{"formula": "Co7Pt", "sg": "Fm-3m, #225", "case": "(111) slab", "xc": "r2SCAN", "surface energy [J/m²]": 2.12}